Within r²SCAN, La6Cu6O17 (C2/m, monoclinic) (remark: metallic, and in good metals electrons carry most of the heat) is found to have a B/G of 2.38, a longitudinal speed of sound of 5.72 km s⁻¹, a transverse wave speed cT of 2.97 km s⁻¹, an average sound speed v_avg of 3.32 km s⁻¹, a T_Debye of 409 K and a lower limit of lattice thermal conductivity of 1.1 W/(m K).
La6PTe5 (C2/m, monoclinic) was studied in r2SCAN+rVV10 (remark: metallic, and in good metals electrons carry most of the heat), where its B/G equals 2.04, its longitudinal speed of sound equals 3.98 km s⁻¹, its transverse wave speed cT equals 2.16 km s⁻¹, its average sound speed v_avg equals 2.41 km s⁻¹, its T_Debye equals 225 K and its lower limit of lattice thermal conductivity equals 0.45 W/(m K).
Within r²SCAN, Zr4FeCo3 (I4/mmm, tetragonal) (remark: metallic, and in good metals electrons carry most of the heat) is found to have a B/G of 1.97, a longitudinal speed of sound of 5.40 km s⁻¹, a transverse wave speed cT of 2.97 km s⁻¹, an average sound speed v_avg of 3.31 km s⁻¹, a T_Debye of 387 K and a lower limit of lattice thermal conductivity of 0.98 W/(m K).
Sc2Fe3Ga (R-3m, rhombohedral) was studied in r²SCAN (remark: metallic, and in good metals electrons carry most of the heat), where its B/G equals 1.53, its longitudinal speed of sound equals 5.82 km s⁻¹, its transverse wave speed cT equals 3.44 km s⁻¹, its average sound speed v_avg equals 3.81 km s⁻¹, its T_Debye equals 458 K and its lower limit of lattice thermal conductivity equals 1.2 W/(m K).